Calculated properties

According to r²SCAN+rVV10, monoclinic BaAs2P (space group C2/m) has a square root of the per-axis mean-square displacement (MSD) of Ba at 0 K of 0.041 Å, a square root of the per-axis mean-square displacement (MSD) of As at 0 K of 0.045 Å and a square root of the per-axis mean-square displacement (MSD) of P at 0 K of 0.051 Å.
At the DFT-r2SCAN level, rhombohedral BaSrF2 (space group R-3m) (at 300 kelvin) shows a cubic anharmonic force as a percentage of the harmonic force at classical thermal displacements of 30, a percentage contribution of four-phonon processes to the scattering of heat-carrying phonons of 8 and a tunnelling contribution as a percentage of thermal conductivity of 2.